Calculated properties

Formula	Symmetry	System	Theory	Result
Rh2O3(II)-type In2O3	-	-	HSE06 hybrid DFT	lowest zone-centre optic mode frequency (negative when imaginary) 98.40 cm^-1
NiCuGaAl	F-43m	-	r2SCAN meta-GGA	modulus of rigidity 52.7 GPa; Young's modulus 142 GPa; Poisson's ratio 0.35; calculated density 7.38 g/cm^3; incompressibility K 157 GPa; universal anisotropy 5.3
rhombohedral GeSbTe3	R-3, No. 148	neutral V_Te, Te-rich	r2SCAN+rVV10	formation energy before relaxation 1.80 eV; total moment difference (final − initial) 0.0 μ_B
IrSbSTe (Te fraction 0.75)	P213, No. 198	substitutionally disordered alloy	HSE06 hybrid DFT	separation between the VBM and the conduction-band edge close to wave vector (0.2, 0.2, 0) 1.60 eV; separation between the VBM and the conduction-band edge close to wave vector (0.2, 0, 0) 1.61 eV; separation between the VBM and the conduction-band edge close to wave vector (0.48, 0.48, 0.48) 1.73 eV
orthorhombic HoTe3	Cmcm, No. 63	-	r2SCAN meta-GGA	maximum phonon energy 20 meV
orthorhombic Nb2Zn3Ga3	Pmmm, No. 47	-	r2SCAN meta-GGA	maximum ρλ over the transport axes 15.8 ×10⁻¹⁶ Ω m²
orthorhombic MnRhBi3	Cmmm, No. 65	-	r2SCAN+rVV10	PDOS(EF) of manganese 3d orbitals per eV per atom of Mn 0.24; PDOS(EF) of rhodium 4d orbitals per eV per atom of Rh 0.34; PDOS(EF) of bismuth 6s orbitals per eV per atom of Bi 0.027; PDOS(EF) of bismuth 6p orbitals per eV per atom of Bi 0.37
orthorhombic Cr3C2	Pnma, No. 62	-	r2SCAN meta-GGA	interband contribution to ε2 at 3 eV 22; interband contribution to ε2 at 5 eV 12